First-principles data

| Formula | Symmetry | Method | Total spin moment [μB/formula unit] |
|---|---|---|---|
| Ru2P2Se | Pbcn, #60 | r2SCAN+rVV10 | 0.00 |